Computed values

At the r²SCAN+rVV10 level, C$_{15}$H$_{8}$ClNO$_{2}$ (P-1, No. 2) shows a field gradient Vzz (N) of -6.08 ×10²¹ V/m², a field gradient's asymmetry (N) of 0.21, a quadrupole coupling size (N) of 3.00 MHz, a highest NQR line (N) of 2.41 MHz, a field gradient Vzz (Cl) of 35.0 ×10²¹ V/m² and a field gradient's asymmetry (Cl) of 0.09.
According to r²SCAN+rVV10, Hg3Te2Cl2 (I213) has a field gradient Vzz (Te) of -11.1 ×10²¹ V/m², a field gradient's asymmetry (Te) of 0.00, a field gradient Vzz (Cl) of -2.53 ×10²¹ V/m², a field gradient's asymmetry (Cl) of 0.00, a quadrupole coupling size (Cl) of 4.99 MHz and a highest NQR line (Cl) of 2.49 MHz.
At the r²SCAN+rVV10 level, SrCa2Zn2Si2 (R-3m) shows a field gradient Vzz (Sr) of -0.85 ×10²¹ V/m², a field gradient's asymmetry (Sr) of 0.00, a quadrupole coupling size (Sr) of 6.27 MHz, a highest NQR line (Sr) of 1.05 MHz, a field gradient Vzz (Ca) of -0.03 ×10²¹ V/m² and a field gradient Vzz (Zn) of 9.52 ×10²¹ V/m².
According to r²SCAN+rVV10, Fr3InS3 (C2/m) has a field gradient Vzz (In) of 10.9 ×10²¹ V/m², a field gradient's asymmetry (In) of 0.44, a quadrupole coupling size (In) of 203 MHz and a highest NQR line (In) of 33.2 MHz.